Calculated properties

Al0.3125Ga0.6875As0.6875Sb0.3125/AlGaAs (Al content 31.25%), strained to GaAs (001) was studied in HSE06+SOC, where its conduction-band edge of Al0.3125Ga0.6875As above that of Al0.3125Ga0.6875As0.6875Sb0.3125 equals -0.0953 eV, its valence-band edge of Al0.3125Ga0.6875As0.6875Sb0.3125 above that of Al0.3125Ga0.6875As equals 0.514 eV, its theoretical band gap E_g of Al0.3125Ga0.6875As0.6875Sb0.3125 equals 1.30 eV and its theoretical band gap E_g of Al0.3125Ga0.6875As equals 1.72 eV.